r2SCAN run on CaCuGe3 (Cmmm) finished: unit-cell volume (20 atoms) = 383.4 Å³
N12 run on B4Cr2InNb (Pmmm) finished: unit-cell volume (Z = 1) = 81.49 Å³
r²SCAN+rVV10 run on Rh4Sc3 (R-3) finished: unit-cell volume (hexagonal axes, 42 atoms) = 665.7 Å³, volume per atom = 15.85 Å³
r2SCAN run on STi (P-6m2) finished: unit-cell volume (2 atoms) = 29.70 Å³, volume per atom = 14.85 Å³
PET-OMat-S (machine-learned potential) run on BiSc3Se6 (P21/m) finished: unit-cell volume = 489.3 Å³, number of formula units Z = 2
PBEsol run on Ge8Ti3W (Amm2) finished: unit-cell volume = 381.5 Å³, number of atoms in the cell = 24
BEEF-vdW run on La6Bi3PSe2 (C2/m) finished: unit-cell volume = 789.0 Å³, number of atoms in the cell = 24
HSE06 run on BaISbSr (R3m) finished: unit-cell volume (hexagonal axes) = 520.5 Å³, number of formula units Z = 3
WC run on PbSSnTe (R3m) finished: unit-cell volume (hexagonal axes) = 345.5 Å³, number of atoms in the cell = 12, volume per atom = 28.79 Å³
PET-OMAD-S (machine-learned potential) run on ordered Cd0.625Mg0.375Te (Cm) finished: unit-cell volume = 1085 Å³, number of atoms in the cell = 32
HSE06 run on NbO2 (Fm-3m) finished: unit-cell volume = 120.8 Å³, number of formula units Z = 4, volume per atom = 10.06 Å³
PBEsol run on tetragonal LaNbO4 finished: unit-cell volume (Z = 4) = 331.0 Å³, volume per atom = 13.79 Å³